Within r2SCAN with HSE06 band edges, a Se dopant on an As site in ZnAs$_2$ (zinc diarsenide) [P4$_3$2$_1$2] (8b position, fractional coordinates 0.0, 0.98, 0.87) is found to have a zero-phonon line for hole capture in charge state 0 of 1.19 eV, a structural relaxation energy after a defect of charge 0 captures a hole of 0.13 eV, a ⟨ħω⟩ (h⁺ capture, initial q = 0) of 20 meV, a lower-bound Huang-Rhys factor for capture of a hole by the defect with charge 0 of 6.3, a classical hole capture barrier (q = 0) of 2.24 eV and a free-to-bound emission peak (radiative hole capture, initial q = 0) of 1.06 eV.
Nb on Mo's site in Mo2O4(P2O7) [Pnma] (site 4c at 0.25 0.25 0.48) was studied in r2SCAN with HSE06 band edges, where its zero-phonon line energy E$_{ZPL}$ for capture of an electron by the defect with charge 0 equals 2.65 eV, its relaxation energy E$_{rel}$ (electron capture, initial charge 0) equals 1.52 eV, its mean phonon energy E$_{ph}$ for capture of an electron by the 0 charge state equals 75 meV, its lower bound on the Huang–Rhys factor S for electron capture in charge state 0 equals 20.2, its classical activation energy for non-radiative electron capture by a centre of charge 0 equals 0.21 eV and its emission maximum assuming radiative electron capture by a center of charge 0 equals 1.12 eV.
Antisite Mg on the Al sublattice in Mg$_2$Al$_4$Si$_5$O$_{18}$ [Cccm] (Wyckoff site 8k, x = 0.25, y = 0.25, z = 0.25) was studied in r2SCAN with HSE06 band edges (remark: further charges may be stable), where its zero-phonon line energy E$_{ZPL}$ for capture of an electron by the defect with charge 0 equals 4.60 eV, its relaxation energy E$_{rel}$ (electron capture, initial charge 0) equals 1.45 eV, its mean phonon energy E$_{ph}$ for capture of an electron by the 0 charge state equals 83 meV, its lower bound on the Huang–Rhys factor S for electron capture in charge state 0 equals 17.5, its classical activation energy for non-radiative electron capture by a centre of charge 0 equals 1.72 eV and its emission maximum assuming radiative electron capture by a center of charge 0 equals 3.15 eV.
Within r2SCAN with HSE06 band edges, Li on Mg's site in AgMgAsO4 [I-4] (remark: further charges may be stable) is found to have a zero-phonon line energy E$_{ZPL}$ for capture of an electron by the defect with charge 0 of 1.94 eV, a relaxation energy E$_{rel}$ (electron capture, initial charge 0) of 0.95 eV, a mean phonon energy E$_{ph}$ for capture of an electron by the 0 charge state of 62 meV, a lower bound on the Huang–Rhys factor S for electron capture in charge state 0 of 15.3, a classical activation energy for non-radiative electron capture by a centre of charge 0 of 0.26 eV and an emission maximum assuming radiative electron capture by a center of charge 0 of 0.99 eV.
Antisite S on the Bi sublattice in BiScS$_3$ [P2$_1$/m] was studied in r2SCAN+rVV10 with HSE06 band edges, where its zero-phonon line energy E$_{ZPL}$ for capture of an electron by the defect with charge 0 equals 1.13 eV, its relaxation energy E$_{rel}$ (electron capture, initial charge 0) equals 0.46 eV, its emission maximum assuming radiative electron capture by a center of charge 0 equals 0.67 eV and its free-to-bound emission linewidth at 300 K (electron capture in charge state 0) equals 0.37 eV.
Within r2SCAN with HSE06 band edges, a Co dopant on a Hf site in Er$_2$HfS$_5$ [Pnma] is found to have a zero-phonon line energy E$_{ZPL}$ for capture of an electron by the defect with charge 0 of 1.25 eV, a relaxation energy E$_{rel}$ (electron capture, initial charge 0) of 0.36 eV, a mean phonon energy E$_{ph}$ for capture of an electron by the 0 charge state of 24 meV, a lower bound on the Huang–Rhys factor S for electron capture in charge state 0 of 14.6, a classical activation energy for non-radiative electron capture by a centre of charge 0 of 0.55 eV and an emission maximum assuming radiative electron capture by a center of charge 0 of 0.89 eV.
Within hybrid DFT (HSE06), antisite Sr on the In sublattice in SrIn$_2$O$_4$ (strontium indium oxide) [Pnma] (4c site (0.07, 0.25, 0.39)) is found to have a zero-phonon line energy E$_{ZPL}$ for capture of an electron by the defect with charge 0 of 2.72 eV, a relaxation energy E$_{rel}$ (electron capture, initial charge 0) of 0.92 eV, a mean phonon energy E$_{ph}$ for capture of an electron by the 0 charge state of 50 meV, a lower bound on the Huang–Rhys factor S for electron capture in charge state 0 of 18.4, a classical activation energy for non-radiative electron capture by a centre of charge 0 of 0.87 eV and an emission maximum assuming radiative electron capture by a center of charge 0 of 1.80 eV.
O on P's site in IrSbP [P21/c] was studied in r2SCAN with HSE06 band edges (remark: further charges may be stable), where its zero-phonon line energy E$_{ZPL}$ for capture of an electron by the defect with charge +1 equals 0.73 eV, its relaxation energy E$_{rel}$ (electron capture, initial charge +1) equals 0.25 eV, its mean phonon energy E$_{ph}$ for capture of an electron by the +1 charge state equals 11 meV, its lower bound on the Huang–Rhys factor S for electron capture in charge state +1 equals 22.5, its classical activation energy for non-radiative electron capture by a centre of charge +1 equals 0.22 eV and its emission maximum assuming radiative electron capture by a center of charge +1 equals 0.48 eV.
A Si dopant on a P site in BaP$_{10}$ [Cmc2$_1$] (Wyckoff position 4a (0, 0.41, 0.22)) was studied in r2SCAN with HSE06 band edges (remark: further charges may be stable), where its zero-phonon line energy E$_{ZPL}$ for capture of an electron by the defect with charge 0 equals 1.01 eV, its relaxation energy E$_{rel}$ (electron capture, initial charge 0) equals 0.39 eV, its mean phonon energy E$_{ph}$ for capture of an electron by the 0 charge state equals 25 meV, its lower bound on the Huang–Rhys factor S for electron capture in charge state 0 equals 15.7, its classical activation energy for non-radiative electron capture by a centre of charge 0 equals 0.24 eV and its emission maximum assuming radiative electron capture by a center of charge 0 equals 0.61 eV.
Within r2SCAN with HSE06 band edges, the Be vacancy in ZnBe$_3$Se$_4$ [P$\bar{4}$3m] is found to have a zero-phonon line energy E$_{ZPL}$ for capture of an electron by the defect with charge -1 of 2.32 eV, a relaxation energy E$_{rel}$ (electron capture, initial charge -1) of 0.29 eV, a mean phonon energy E$_{ph}$ for capture of an electron by the -1 charge state of 47 meV, a lower bound on the Huang–Rhys factor S for electron capture in charge state -1 of 6.2, a classical activation energy for non-radiative electron capture by a centre of charge -1 of 3.51 eV and an emission maximum assuming radiative electron capture by a center of charge -1 of 2.03 eV.
A Tm dopant on a Cu site in chalcopyrite copper gallium disulfide was studied in r2SCAN with HSE06 band edges (remark: further charges may be stable), where its zero-phonon line for hole capture in charge state 0 equals 1.42 eV, its structural relaxation energy after a defect of charge 0 captures a hole equals 0.56 eV, its ⟨ħω⟩ (h⁺ capture, initial q = 0) equals 24 meV, its lower-bound Huang-Rhys factor for capture of a hole by the defect with charge 0 equals 23.7, its classical hole capture barrier (q = 0) equals 0.33 eV and its free-to-bound emission peak (radiative hole capture, initial q = 0) equals 0.86 eV.
Within r2SCAN with HSE06 band edges, a N dopant on an O site in LuTaO$_4$ (lutetium orthotantalate) [I4$_1$/a] (remark: further charges may be stable) is found to have a zero-phonon line energy E$_{ZPL}$ for capture of an electron by the defect with charge 0 of 4.21 eV, a relaxation energy E$_{rel}$ (electron capture, initial charge 0) of 1.48 eV, a mean phonon energy E$_{ph}$ for capture of an electron by the 0 charge state of 50 meV, a classical activation energy for non-radiative electron capture by a centre of charge 0 of 1.26 eV, an emission maximum assuming radiative electron capture by a center of charge 0 of 2.73 eV and a free-to-bound emission linewidth at 300 K (electron capture in charge state 0) of 0.74 eV.